DFT results

At the LDA level, Ca3Si5 [P-62m] shows a cell volume of 166.5 Å³ and a number of atoms in the cell of 8.
According to PBE+D3, scheelite-type PbWO4 (remark: D3 may have made this false) has a cell volume of 366.0 Å³ and a number of atoms in the cell of 24.
According to r2SCAN, KBiF4 [Cmmm] has a cell volume (Z = 2) of 243.6 Å³ and a volume per atom of 20.30 Å³.
At the r2SCAN level, TiTaMoRh [F-43m] shows a cell volume of 249.9 Å³ and a number of atoms in the cell of 16.
At the HSE06 level, ZrLiAg [P4/nmm] shows a cell volume of 114.5 Å³ and a number of formula units Z of 2.
At the PBEsol level, La8Ir24Al15Si [Cmm2] shows a cell volume of 1653 Å³, a number of atoms in the cell of 96 and a volume per atom of 17.22 Å³.
At the PBE level, SnO2 [P6222] shows a cell volume (9 atoms) of 209.5 Å³.
At the PBEsol level, Fe3Pd4 [C2/m] shows a cell volume of 188.2 Å³, a number of formula units Z of 2 and a volume per atom of 13.45 Å³.